Simulation summary

In the lab, K2Si2O5 (Cc) shows a formation enthalpy of -2.889 eV/atom (monoclinic, 298 K). K2Si2O5 (Cc, no. 9) was studied in GGA-PBEsol, where its ΔE_f equals -2.58 eV atom⁻¹.